Calculated properties

r2SCAN gives Ba3SrMg2Si4O14 (space group Cm) a highest phonon frequency ω_max of 1059 1/cm, an ωLO,max at Γ of 1059 1/cm, a DOS-weighted average phonon frequency ωav of 420 1/cm, a Debye temperature from the first moment of the phonon density of states of 805 K, a max. phononic bandgap width of 166 1/cm and a zero-point vibrational energy of 78.1 meV/atom.
r2SCAN predicts that SnSr2S3F2 (space group Pnma) has a highest phonon frequency ω_max of 427 1/cm, a DOS-weighted average phonon frequency ωav of 194 1/cm, a Debye temperature from the first moment of the phonon density of states of 372 K, a max. phononic bandgap width of 19 1/cm, a zero-point vibrational energy of 36.0 meV/atom and a specific isochoric heat capacity cv at T = 298 K of 0.428 J g⁻¹ K⁻¹.